Calculated properties

Cr₃NiP₄ in Cm by PBEsol+DMFT -> electronic specific heat coefficient 29.136 mJ/(mol K²)
CaPdNiP2, (100) film, about 8 Å thick by PBEsol+DMFT -> electronic specific heat coefficient 5.820 mJ/(mol K²)
NbIr₂Al in Fm3̄m by PBEsol+DMFT -> electronic specific heat coefficient 15.240 mJ/(mol K²)
NiSiGe in F-43m by PBEsol+DMFT -> electronic specific heat coefficient 2.418 mJ/(mol K²)
Mn3Cu in Pmmn, -0.75% uniaxial strain along [001] by PBEsol+DMFT -> electronic specific heat coefficient 24.964 mJ/(mol K²)
Y₂PdAg in P4/mmm, (110) biaxial strain, ε = -1% by PBEsol+DMFT -> electronic specific heat coefficient 7.736 mJ/(mol K²)
T′-La2CuO4 in I4/mmm, +2% biaxial strain in the (110) plane by PBEsol+DMFT (remark: doubtful: the run may have ended in a false, metastable or unconverged electronic or spin state) -> electronic specific heat coefficient 2.401 mJ/(mol K²)
WCr2 in I4/mmm, (001) surface, 13.2 Å film by PBEsol+DMFT -> electronic specific heat coefficient 22.878 mJ/(mol K²)
Fe₂Sb₃ (101̄1) in R3̄c, t_film = 10.4 Å by PBEsol+DMFT -> electronic specific heat coefficient 46.415 mJ/(mol K²)
Sc₃RhIn₃Sn₂ (101̄0) in P6̄2m, t_film = 6.3 Å by PBEsol+DMFT -> electronic specific heat coefficient 18.558 mJ/(mol K²)
TiVW in P3m1 by PBEsol+DMFT -> electronic specific heat coefficient 11.538 mJ/(mol K²)
Ti₂ZnAl in P4/mmm by PBEsol+DMFT -> electronic specific heat coefficient 13.268 mJ/(mol K²)
Ti2Pd2Sn in R-3m, (10-11) surface, 3.7 Å film by PBEsol+DMFT -> electronic specific heat coefficient 23.880 mJ/(mol K²)
TiSi in Cmcm by PBEsol+DMFT -> electronic specific heat coefficient 1.820 mJ/(mol K²)
Y₂Rh in R3̄m, using the La₂Rh cell parameters by PBEsol+DMFT -> electronic specific heat coefficient 6.837 mJ/(mol K²)
RuNi₂Cu in R3m by PBEsol+DMFT -> electronic specific heat coefficient 21.416 mJ/(mol K²)